Calculated properties

formula & symmetry & theory & result \\
\hline
thorium ruthenium boride (ThRu4B4) & I41/acd & r²SCAN & electric field gradient Vzz at Th -8.73 ×10²¹ V/m²; Th quadrupolar asymmetry parameter ηQ 0.54; size of the Th NMR quadrupolar coupling CQ 657 MHz; highest pure quadrupole resonance frequency of thorium 187 MHz; electric field gradient Vzz at Ru 5.08 ×10²¹ V/m²; Ru quadrupolar asymmetry parameter ηQ 0.80 \\
silver protactinium chloride (AgPaCl6) & C2/m & r2SCAN+rVV10 & electric field gradient Vzz at Ag 3.83 ×10²¹ V/m²; Ag quadrupolar asymmetry parameter ηQ 0.42; electric field gradient Vzz at Pa 6.51 ×10²¹ V/m²; Pa quadrupolar asymmetry parameter ηQ 0.66 \\
barium zinc nitride (Ba4Zn4N) & I4/mmm & r²SCAN & electric field gradient Vzz at Ba -11.5 ×10²¹ V/m²; Ba quadrupolar asymmetry parameter ηQ 0.48; size of the Ba NMR quadrupolar coupling CQ 65.7 MHz; highest pure quadrupole resonance frequency of barium 34.1 MHz; electric field gradient Vzz at N 1.93 ×10²¹ V/m²; N quadrupolar asymmetry parameter ηQ 0.00 \\